CBr3F [Pnma] by HSE06+D3 => maximum phonon frequency ω_max at Γ (HSE06, no NAC) 1107 cm^-1, HSE06 IR intensity ratio I_max/ΣI 34 %, HSE06 integrated intensity of the strongest infrared band 377 km/mol per formula unit, HSE06 total integrated infrared absorption intensity per unit volume 8.54 km/mol per Å³, HSE06 frequency of the most intense IR mode 731 cm^-1